First-principles data

We ran r²SCAN on MgY₃Si₂ in #123 and found that its unit cell volume is 141.6 Å³, its number of formula units Z is 1 and its volume per atom is 23.60 Å³.
When MnNb₄N₅ in #25 is calculated with r²SCAN, the unit cell volume (Z = 2) is 212.2 Å³.
We ran SevenNet-0 (machine-learned potential) on RbTaN₂ in #166 and found that its unit cell volume (hexagonal axes) is 179.5 Å³ and its number of formula units Z is 3.
When Cd₄MgSTe₂Se₂ in #12 is calculated with r²SCAN, the unit cell volume is 484.4 Å³ and the number of atoms in the cell is 20.
We ran GGA-PBEsol on TiNbFe in #74 and found that its unit cell volume is 179.3 Å³ and its number of atoms in the cell is 12.
When Gd3Ag2Al in P4/mmm is calculated with SevenNet-0 (machine-learned potential), the unit cell volume (6 atoms) is 149.2 Å³.
We ran PET-OMAD-S (machine-learned potential) on InGa2Al2P2As3 in Pm and found that its unit cell volume is 455.1 Å³ and its number of atoms in the cell is 20.
We ran GGA-PBE on Si3(BO3)4 in P-43m and found that its unit cell volume is 354.3 Å³, its number of formula units Z is 1 and its volume per atom is 18.65 Å³.
We ran LAK on VMo in #221 and found that its unit cell volume (2 atoms) is 29.88 Å³ and its volume per atom is 14.94 Å³.
We ran r²SCAN on Cu3Au-type PtCu₃ and found that its unit cell volume is 50.41 Å³ and its number of formula units Z is 1.
We ran GAM on ScPtCoIn in F-43m and found that its unit cell volume is 273.8 Å³ and its number of formula units Z is 4.
We ran r²SCAN on MgCdZn₂Te₄ in #115 and found that its unit cell volume is 251.9 Å³ and its number of formula units Z is 1.
We ran GGA-PBEsol on Ta₄CO₃ in #221 and found that its unit cell volume (8 atoms) is 87.52 Å³.
When Cs₂PtF₆ (cesium hexafluoroplatinate(IV)) in #225 is calculated with PET-OMat-S (machine-learned potential), the unit cell volume is 791.6 Å³ and the number of atoms in the cell is 36.
We ran r2SCAN+rVV10 on BeHgGe₂As₄ in #82 and found that its unit cell volume is 354.7 Å³ and its number of formula units Z is 2.
When tsumoite (bismuth monotelluride) is calculated with GGA-PBE, the unit cell volume is 435.7 Å³ and the number of atoms in the cell is 12.
When BaCo₂C₂ in #139 is calculated with r²SCAN, the unit cell volume (10 atoms) is 133.1 Å³.
When NbCoGe in #62 is calculated with SevenNet-l3i5 (machine-learned potential), the unit cell volume (Z = 4) is 171.6 Å³ and the volume per atom is 14.30 Å³.
When CuAl₂SiBS₇ in #144 is calculated with r²SCAN, the unit cell volume is 759.2 Å³, the number of atoms in the cell is 36 and the volume per atom is 21.09 Å³.
When LaY₂C₆ in #12 is calculated with r²SCAN, the unit cell volume is 268.9 Å³, the number of formula units Z is 2 and the volume per atom is 14.94 Å³.
When Ca₂PtN₂ in #139 is calculated with r²SCAN, the unit cell volume (Z = 2) is 160.5 Å³.
We ran N12 on W₂AuSe₄ in #227 and found that its unit cell volume is 1185 Å³, its number of formula units Z is 8 and its volume per atom is 21.15 Å³.
When KSbB₂O₆ in #9 is calculated with HSE, the unit cell volume is 500.8 Å³ and the number of atoms in the cell is 40.
When NaCo₂F₆ in #1 is calculated with r2SCAN+U, the unit cell volume (Z = 1) is 112.8 Å³ and the volume per atom is 12.53 Å³.